formula & symmetry & case & method & result \\
\hline
Tl$_3$Ce$_3$ScS$_8$ & R-3m & - & r2SCAN+rVV10 & mean Bader charge (Tl) 0.63 e; mean Bader charge (Ce) 1.92 e; mean Bader charge (Sc) 1.89 e; mean Bader charge (S) -1.19 e \\
η-AuSn$_4$ & Ccce & +2.4% uniaxial strain parallel to [100] & SevenNet-l3i5 (machine-learned potential) & energy relative to the unstrained cell 1.027 meV/atom; uniaxial stress, positive in tension 0.521 GPa \\
ScMg$_2$Ag$_8$ & C2/m & - & r2SCAN & reflectance (450 nm) 68 %; reflectance (550 nm) 68 %; reflectance (633 nm) 71 %; reflectance (650 nm) 71 % \\
I4/mmm barium peroxide (001) on top of Pnma sodium magnesium fluoride (010) & - & - & r2SCAN+rVV10 & work of separation 1.08 J/m²; shortest distance across 2.06 Å; interface dipole -0.63 eV \\